Computed values

* Sc₆Ag₅AuAl₆ (No. 143): HISS conventional cell volume (Z = 1) 335.2 Å³
* BaRh2O4 (P21/m): r2SCAN meta-GGA conventional cell volume 200.8 Å³, number of atoms in the cell 14
* YCrRh6 (P4/mmm): DFT (PBEsol) conventional cell volume 115.1 Å³, number of formula units Z 1
* CrSe (No. 194): DFT (PBEsol) (remark: not the ground state) conventional cell volume (4 atoms) 67.62 Å³, volume per atom 16.90 Å³